crystal	symmetry	functional	remark	result
AuGeP	P3m1, no. 156	SOGGA	-	cell volume V (3 atoms) 50.64 Å³
Ca3Ga4Si2	C2/m, no. 12	r²SCAN+D3(BJ)-ATM	-	cell volume V (18 atoms) 388.6 Å³; volume per atom 21.59 Å³
Al2NP	R3m	PET-OMat-S (machine-learned potential)	-	cell volume V (hexagonal axes, 24 atoms) 365.7 Å³; volume per atom 15.24 Å³
SSeW	R3m, no. 160	LDA	-	cell volume V (hexagonal axes, 9 atoms) 163.6 Å³; volume per atom 18.18 Å³
PtS6Te2	C2/m, no. 12	PET-MAD-S 1.6+D3(BJ) (machine-learned potential)	-	cell volume V 416.8 Å³; number of formula units Z 2
Zn2SSe	R3m	SevenNet-l3i5+D3(BJ) (machine-learned potential)	-	cell volume V (hexagonal axes) 253.2 Å³; number of formula units Z 3
ordered Cd0.5Zn0.5S	P3m1, no. 156	PET-OMat-S (machine-learned potential)	-	cell volume V (4 atoms) 92.43 Å³
Cd6S5Se	P3m1, no. 156	r2SCAN	-	cell volume V (12 atoms) 311.4 Å³
cubic Laves phase LaMg2	-	r2SCAN	-	cell volume V (24 atoms) 677.0 Å³
Al4O15Sr6Y2	C2, no. 5	HSE06	-	cell volume V 775.4 Å³; number of formula units Z 2
PtPd2NiGe4	Pm	PBEsol	-	cell volume V 122.3 Å³; number of formula units Z 1
Cl6MgMnTl2	P2_1/c, no. 14	r²SCAN+U+rVV10	-	cell volume V (Z = 2) 488.8 Å³
NiGeO3	R-3	r2SCAN	-	cell volume V (hexagonal axes) 287.7 Å³; number of formula units Z 6; volume per atom 9.590 Å³
ClCsLiO2	Cm, no. 8	r2SCAN	-	cell volume V 235.8 Å³; number of formula units Z 2
Sn5Ge4Si	R3m	PBEsol+D3(BJ)	-	cell volume V (hexagonal axes) 836.5 Å³; number of atoms in the cell 30
Co2NiPt	I4/mmm, no. 139	PBEsol	-	cell volume V 93.72 Å³; number of atoms in the cell 8
In3Sr	Pm-3m, no. 221	PET-MAD-S 1.6 (machine-learned potential)	-	cell volume V 111.4 Å³; number of formula units Z 1
Cu2FePt9	P4/mmm, no. 123	EAM (force field)	-	cell volume V 167.0 Å³; number of atoms in the cell 12
C4CaSi4	R-3m, no. 166	r2SCAN	-	cell volume V (hexagonal axes) 313.5 Å³; number of formula units Z 3; volume per atom 11.61 Å³
scheelite-type MoO4Pb	-	r²SCAN+D4	-	cell volume V (Z = 4) 360.0 Å³
O6TeW	I4/m, no. 87	PET-OMat-S (machine-learned potential)	-	cell volume V (Z = 2) 217.1 Å³; volume per atom 13.57 Å³
Al4As3P	P-43m, no. 215	r2SCAN	-	cell volume V 178.6 Å³; number of formula units Z 1
AuCu4Rh	F-43m, no. 216	optB86b-vdW	-	cell volume V (24 atoms) 310.5 Å³
Hf2Pd	I4/mmm, no. 139	PBEsol	-	cell volume V 112.9 Å³; number of atoms in the cell 6
F2Sn	P4/nmm, no. 129	PBEsol	-	cell volume V 87.56 Å³; number of atoms in the cell 6
ZrRuSi	P4/nmm	GAM	doubtful: it relaxed to a cell whose proportions differ from the given one's by over 8%	cell volume V (6 atoms) 96.54 Å³
O2Si	Pnma, no. 62	PBEsol	-	cell volume V 141.7 Å³; number of atoms in the cell 12; volume per atom 11.81 Å³
SiTaZr	Ima2, no. 46	PBE	-	cell volume V 212.2 Å³; number of atoms in the cell 12
GeMg3O	Imma, no. 74	MACE-MPA-0 (machine-learned potential)	doubtful	cell volume V (Z = 4) 311.3 Å³; volume per atom 15.57 Å³
VSi3C4	R3m	PBEsol	-	cell volume V (hexagonal axes) 254.3 Å³; number of formula units Z 3; volume per atom 10.59 Å³
orthorhombic BaH2	-	PET-OMat-S (machine-learned potential)	-	cell volume V 225.3 Å³; number of atoms in the cell 12
Ag2Au4Ga	Cmmm, no. 65	r2SCAN	-	cell volume V 255.8 Å³; number of formula units Z 2; volume per atom 18.27 Å³